Simulation summary

MgHfCu4 (space group F-43m) by derived from VASP (r²SCAN) and from the RPA on formation and cohesion (on r²SCAN's orbitals) -> unsigned error in the DFT E_form relative to RPA 0.03 eV per atom